Computed values

Task: estimate the r2SCAN result for BaPd2SnS4 (I-42m).
Answer: unscreened Drude ħω_p 1.73 eV, lowest bare plasma energy over all polarisations 1.22 eV, ħω of the lowest plasmon 14.56 eV, percentage of solar radiation absorbed by an opaque slab 67 %, luminous transmittance of a 10 nm thick film 58 % and spectral extent of optical hyperbolicity 0.00 eV

Q: What does r2SCAN give for ScHf2Zr3 (P-62m)?
A: The shear modulus is 51.7 GPa, the Young's modulus of elasticity is 131 GPa, the Poisson's ratio ν is 0.26, the density is 8.07 g cm⁻³, the K is 92.5 GPa and the universal anisotropy index A^U is 0.03.

Task: estimate the r²SCAN+rVV10 result for InGaP2(001) [P-4m2] [zincblende (100)] on an InGaN2(100) [Pmc21] [wurtzite (11-20)] substrate.
Answer: shortest film–substrate distance 1.90 Å

Task: estimate the r2SCAN result for Pd3Bi (Pmmn).
Answer: plasma energy 4.71 eV, rms Fermi velocity ⟨v_F²⟩^(1/2) 5.49 ×10⁵ m/s, electrical resistivity times electron MFP 13.5 ×10⁻¹⁶ Ω m², lowest plasma frequency ωp 3.71 eV, largest principal value of ωp 5.44 eV and best-axis ρλ 10.1 ×10⁻¹⁶ Ω m²

Task: estimate the PBE0 result for Sc on Mg's site next to interstitial H in MgO (Fm-3m).
Answer: binding energy Eb (energy released on pairing) for (Sc_Mg–H_i)^{2+} from Sc_Mg^{+} + H_i^{+} -0.35 eV and binding energy Eb (energy released on pairing) for (Sc_Mg–H_i)^{0} from Sc_Mg^{+} + H_i^{-} 1.31 eV

Task: estimate the r2SCAN result for Hf4Rh7Si6 (Im-3m).
Answer: reflectance at a wavelength of 450 nm 54 %, reflectance at a wavelength of 550 nm 50 %, reflectance at a wavelength of 633 nm 58 % and reflectance at a wavelength of 650 nm 58 %

Task: estimate the r²SCAN+rVV10 result for BaCa2PuCl8 (P2/m).
Answer: effective electron mass in the b direction 0.52 mₑ, effective mass of electrons at an angle of 8° to [101] 0.85 mₑ and effective mass of electrons at an angle of 10° to [10−1] 1.6 mₑ

Task: estimate the r2SCAN result for Sr2YCu3O7 (Pmmm).
Answer: ρλ along the worst axis 300 ×10⁻¹⁶ Ω m²

Q: What does r2SCAN give for ordered Sn0.5Ge0.5O2 (Cmmm)?
A: The energy above the convex hull is 51 meV atom⁻¹, the cohesion energy is 4.88 eV/atom, the density is 6.62 g cm⁻³ and the formation energy with SOC is -1.788 eV/atom.

Task: estimate the r2SCAN result for Hf2V3Ge (P63/mmc).
Answer: electric field gradient (EFG) Vzz at hafnium nuclei -14.5 ×10²¹ V/m², asymmetry parameter of the electric field gradient at Hf 0.07, magnitude of the Hf quadrupole coupling constant 1181 MHz, frequency of the uppermost Hf NQR line 253 MHz, electric field gradient (EFG) Vzz at vanadium nuclei -3.63 ×10²¹ V/m² and asymmetry parameter of the electric field gradient at V 0.45

Task: estimate the r2SCAN result for HoBe13 (Fm-3c).
Answer: electric field gradient (EFG) Vzz at holmium nuclei 0.00 ×10²¹ V/m²

Task: estimate the r²SCAN+U result for ScGa2MoO6 (C2/c).
Answer: electric field gradient (EFG) Vzz at scandium nuclei 2.02 ×10²¹ V/m², asymmetry parameter of the electric field gradient at Sc 0.87, magnitude of the Sc quadrupole coupling constant 10.7 MHz, frequency of the uppermost Sc NQR line 2.11 MHz, electric field gradient (EFG) Vzz at gallium nuclei -3.48 ×10²¹ V/m² and asymmetry parameter of the electric field gradient at Ga 0.66

Q: What does r2SCAN give for Cu4Ag2Au5 (C2/m)?
A: The plasma energy is 7.73 eV, the rms Fermi velocity ⟨v_F²⟩^(1/2) is 11.4 ×10⁵ m/s, the electrical resistivity times electron MFP is 9.59 ×10⁻¹⁶ Ω m², the lowest plasma frequency ωp is 7.41 eV, the largest principal value of ωp is 8.00 eV and the best-axis ρλ is 8.91 ×10⁻¹⁶ Ω m².

Task: estimate the r²SCAN+U result for Fe3GaO4F4 (Pm).
Answer: maximum magnetic moment on an individual atom 3.93 Bohr magnetons, magnetisation μ0M 0.45 T and ferromagnetic stabilization energy relative to the lowest competing magnetic order -147 meV per magnetic atom

Q: What does PET-OMat-S (machine-learned potential) give for TiAgCu4 (F-43m)?
A: The aggregate compressional wave velocity VP is 5.067 km s⁻¹, the speed of sound (shear waves, polycrystal) is 2.743 km s⁻¹ and the elastic Debye temperature θD is 382.9 K.

Q: What does Boltzmann equation in PET-MAD, on a structure that the potential relaxed and DFT didn't give for Mg6SeS5 (C2/m) (temperature: 300)?
A: The average lattice thermal conductivity at room temperature from the Boltzmann transport equation with a machine-learned potential is 5.68 W/(m·K), the phonon thermal conductivity in the direction of highest conductivity at room temperature from Boltzmann transport calculations with an ML potential is 6.31 W/(m·K), the phonon thermal conductivity κph in the direction where it is lowest, from the Boltzmann equation with an ML potential at room temperature is 4.79 W/(m·K), the max-to-min anisotropy ratio of the phonon thermal conductivity at room temperature from BTE calculations with a machine-learned force field is 1.32, the directionally averaged lattice thermal conductivity κL of the isotopically pure crystal at room temperature from the phonon BTE with an ML potential is 5.80 W/(m·K) and the average fractional linewidth Γ/ω at room temperature from the phonon BTE with an ML potential is 1.73 %.

Task: estimate the r2SCAN result for BaMgO2 (P3121).
Answer: shear modulus 43 GPa and Young's modulus of elasticity 110 GPa

Q: What does r2SCAN give for Sr3Cu4Zn4 (Immm)?
A: The formation energy is -0.10 eV/atom.

Task: estimate the r2SCAN result for Ge as a dilute alloying solute in RuIr3O8 (Immm) (remark: it replaces Ru; with a chemical potential of -1.47 eV for the replaced atom).
Answer: E_sol relative to the pure solute element -2.86 eV

Task: estimate the LAK result for MnCu (P4/mmm).
Answer: magnetic moment 0.00 μB/atom

Q: What does r2SCAN give for YRuB4 (Pbam)?
A: The ρλ along the worst axis is 35.4 ×10⁻¹⁶ Ω m².

Task: estimate the r²SCAN+rVV10 result for UH2Br2 (C2/m).
Answer: volume 17.9 Å^3/atom

Q: What does PBEsol give for VMo4(100) surface (C2/m) (6.3 Å film)?
A: The electron work function is 4.18 eV.

Q: What does r²SCAN+rVV10 give for Zr3TaSi2 (Fmm2)?
A: The magnetic moment is 0.00 μB/atom.

Task: estimate the HSE06 result for TmMgSn (I4/mmm).
Answer: Seebeck coefficient S of the undoped material at room temperature 1 μV/K, Seebeck coefficient S of the undoped material at 600 K -1 μV/K and Seebeck coefficient S of the undoped material at 900 K -1 μV/K

Task: estimate the r2SCAN result for TlLa2ScO6 (P21/c).
Answer: Sc–O nearest-neighbor distance 2.09 Å, Tl–O nearest-neighbor distance 2.26 Å and La–O nearest-neighbor distance 2.37 Å

Q: What does r2SCAN give for Y2AgZn4Al3 (P-4m2)?
A: The C_abs/V of a small sphere in water (400–700 nm) is 16 μm²/μm³ and the C_abs/V of a small sphere in water (700–1350 nm) is 6.3 μm²/μm³.

Q: What does r2SCAN give for SrZnOSe (Cmc21)?
A: The electric field gradient (EFG) Vzz at selenium nuclei is -11.6 ×10²¹ V/m² and the asymmetry parameter of the electric field gradient at Se is 0.70.

Q: What does optPBE-vdW give for Si3N (Cmmm)?
A: The volume is 33.2 Å^3/atom.

Q: What does r2SCAN give for SrMg2Ga4Al (R-3m)?
A: The reflectance dip wavelength is 390 nm and the reflectivity at the dip is 71 %.

Q: What does r²SCAN+SOC give for n-type carriers in La3YZr4O14 (R-3m)?
A: The thermoelectric power at 900 K and a carrier density of 1e+18 cm⁻³ is -636 μV/K, the thermoelectric power at 900 K and a carrier density of 1e+19 cm⁻³ is -439 μV/K, the thermoelectric power at 900 K and a carrier density of 1e+20 cm⁻³ is -246 μV/K and the thermoelectric power at 900 K and a carrier density of 1e+21 cm⁻³ is -81 μV/K.

Q: What does HSE06 give for the 2p3/2 core orbital of sulfur in Ag3PS4 (silver tetrathiophosphate) (Pmn21)?
A: The VBM-referenced binding energy (BE) is 161.14 eV.